DFT results

Compound	Method	Net magnetic moment [μB per formula unit]
layered perovskite KLaTiO4	HSE06	0.00